Simulation summary

Mn3B [Cmcm] by r²SCAN → net magnetic moment 0.00 μB per atom